Computed values

r2SCAN meta-GGA gives La₂Ir₃AuSb₄ in P4̄m2 a resistivity–mean free path product along the worst axis of 56.8 ×10⁻¹⁶ Ω m². r2SCAN meta-GGA gives TaRuRhPt in Pmmm a resistivity–mean free path product along the worst axis of 13.4 ×10⁻¹⁶ Ω m².